monoclinic Hf(AsO₄)Cl [P2₁/m] was studied in DFT-r2SCAN, where its volume of the conventional unit cell (Z = 2) equals 196.4 Å³ and its volume per atom equals 14.03 Å³. Within DFT-r2SCAN, Mn2Ga6P [P4/mmm] is found to have a volume of the conventional unit cell of 156.4 Å³ and a number of formula units Z of 1.